Computed values

SiO2 (silica) in I-42d, #122 | r2SCAN | cell volume V (12 atoms): 179.3 Å³ | volume per atom: 14.94 Å³
InHf3N5 in P-1, #2 | r2SCAN | cell volume V (36 atoms): 470.9 Å³
AgNi2Cu3 in P6/mmm, #191 | HSE06 | cell volume V: 79.62 Å³ | number of formula units Z: 1
Sr2ZrBiO6 in P21/c, #14 | PBEsol | cell volume V: 291.3 Å³ | number of atoms in the cell: 20
D019 WCo3 | r2SCAN | cell volume V (8 atoms): 92.00 Å³
In2GaAlAs3P in Cm, #8 | HSE06 | cell volume V: 398.0 Å³ | number of formula units Z: 2
HfTiZr2Se8 in C2, #5 | r2SCAN+D3(BJ) | cell volume V: 588.8 Å³ | number of atoms in the cell: 24
Cu2S in P43212 | PET-OMAD-S (machine-learned potential) | cell volume V: 169.3 Å³ | number of formula units Z: 4
CsLaSe2 in R-3m | vdW-DF-C09 | cell volume V (hexagonal axes, Z = 3): 419.3 Å³ | volume per atom: 34.94 Å³
ZrHg2 in I4/mmm, #139 | r2SCAN | cell volume V (6 atoms): 128.2 Å³
Lu2Hf2O7 in C2/m | r2SCAN | cell volume V: 343.2 Å³ | number of atoms in the cell: 22
BaMgSnSe4 in P4/nbm, #125 | r2SCAN | cell volume V (Z = 2): 445.8 Å³ | volume per atom: 31.85 Å³